DFT results

Q: What does r2SCAN give for calcium carbonate (No. 155)?
A: The total moment μ_tot is 0.00 μB per formula unit.

Q: What does PBEsol give for Ti2ZnN (P63/mmc)?
A: The total moment μ_tot is 0.00 μB per formula unit.

Q: What does r2SCAN give for HoBiHg2O6 (No. 148) (remark: 4f moments left out)?
A: The total moment μ_tot is 0.00 μB per formula unit.

Q: What does PBE give for V9Ru2Ni2Ge (No. 140)?
A: The total moment μ_tot is 0.00 μB per formula unit.